Simulation summary

| Crystal | Symmetry | System | Method | Share of the lattice thermal conductivity that is tunnelling between modes at 300 K by the Boltzmann equation in a learned potential, with one element's mass changed [%] | Share of the heat-carrying phonons' scattering that is by four-phonon collisions at 300 K by the Boltzmann equation in a learned potential, with one element's mass changed [%] | Free path beyond which half of the heat is carried at 300 K by the Boltzmann equation in a learned potential, with one element's mass changed [nm] | Lattice thermal conductivity along a at 300 K by the Boltzmann equation in a learned potential, with one element's mass changed [W/(m K)] | Lattice thermal conductivity along b at 300 K by the Boltzmann equation in a learned potential, with one element's mass changed [W/(m K)] | Lattice thermal conductivity along c at 300 K by the Boltzmann equation in a learned potential, with one element's mass changed [W/(m K)] |
|---|---|---|---|---|---|---|---|---|---|
| RhIrP₂Te₂ | P2₁, #4 | temperature: 300, mass of: Rh, mass: 192.2 | Boltzmann equation in PET-MAD, on a structure that the potential relaxed and DFT didn't, with Rh's mass set to 192.2 | 0.13 | 5.0 | 119.2 | 25.35 | 30.71 | 28.77 |